First-principles data

Crystal	Space group	System	Theory	Remark	Result
orthorhombic YGaN2	Pna2_1	-	r²SCAN with independent particles and HSE06's gap	-	Abbe number (νd) 20.2; spread in the absorption edge across light polarizations 0.59 eV; ε∞ (IPA) 5.52; photovoltaic efficiency limit for an absorber thickness of 500 nm 0.6 %; linear absorption coefficient at a wavelength of 589 nm 0.00 per μm
CaPrSi3	P21/m	(001) surface	DFT-r2SCAN	-	surface energy γ 0.90 J/m²
monoclinic CaCdInCl5	C2/c	-	r²SCAN+rVV10	-	zz component of the In electric-field-gradient tensor in its principal axis system 6.42 ×10²¹ V/m²; quadrupole asymmetry parameter for indium 0.35; magnitude of the In quadrupole coupling constant 120 MHz; highest-frequency In NQR line 19.8 MHz
Ca4ScTa3N8	R-3m	-	DFT-r2SCAN	-	λ at the reflectance dip 720 nm; dip reflectivity R_dip 4 %
RbSrCl2Br	P4/mbm	-	GW (G0W0 from r²SCAN)	-	computed lowest direct bandgap 7.244 eV
monoclinic Ba2Cu2S3	C2/m	-	r²SCAN + SOC	The undoped crystal's own electrons and holes change the coefficient by 10 μV/K or more up to 10¹⁸ per cm³ at 600 K and up to 10¹⁹ at 900 K, and the second set's often at heavier doping and lower temperature too. Those values, of which some even have their sign reversed, hang on the gap, and on giving electrons and holes the same relaxation time. r2SCAN usually makes a gap too narrow. HSE06 gives these bands a gap of 1.49 eV	Seebeck coefficient along the most conductive principal axis at 600 K without doping -164 μV K⁻¹; Seebeck coefficient along the most conductive principal axis at 900 K without doping -70 μV K⁻¹; thermopower S at 600 K (undoped, direction of second-highest electrical conductivity) -639 μV K⁻¹; thermopower S at 900 K (undoped, direction of second-highest electrical conductivity) -501 μV K⁻¹; zero-doping Seebeck coefficient at 600 K in the third most conductive principal direction -271 μV K⁻¹; zero-doping Seebeck coefficient at 900 K in the third most conductive principal direction -219 μV K⁻¹
monoclinic TiPt2S3Se3	Cm	with the lattice vectors of HfPt2S3Se3	rVV10	without LO-TO splitting	ω_max(Γ) 364 cm⁻¹
Ti4Mo2Fe7	R-3m	-	DFT-r2SCAN	-	formation energy from the elements -0.14 eV/atom
WMoS4	Pc	sheet, 2 layers	r²SCAN+D3(BJ)	-	cleavage energy 0.47 J/m²
tetragonal Zn4P2S	P4_32_12	-	DFT-HSE06	-	computed direct gap Eg^dir 1.99 eV
trigonal MgInMoF6	P-31c	-	r²SCAN+U and HSE06	-	ion-clamped dielectric constant 2.46; lattice contribution to the static dielectric constant 7.94; RI 1.57; birefringence 0.004; sub-bandgap reflectance 0.049; αe 11.9 Å³ per formula unit
orthorhombic Cr3FeB2	Fmm2	-	DFT-r2SCAN	-	site-projected magnetic moment of Fe 2.00 μ_B
B19 MoRh	-	-	MS-PBEl	-	average DOS within approximately ±0.2 eV of the Fermi level 0.753 states/eV per atom; average Fermi velocity 5.275 10⁵ m/s
NaCuZrTe2S	C2/m	-	DFT-r2SCAN	-	average Na Bader charge 0.88 e; average Cu Bader charge 0.20 e; average Zr Bader charge 1.90 e; average Te Bader charge -0.87 e; average S Bader charge -1.24 e
hexagonal La3CuSiS7	P6_3	vanadium substitutional on Cu	r²SCAN with HSE06 band edges	further charges may be stable	emission linewidth at 300 K for electron capture by the +2 charge state 0.31 eV
chalcopyrite LiAlTe2	-	-	r²SCAN+rVV10	-	bulk elastic modulus 32 GPa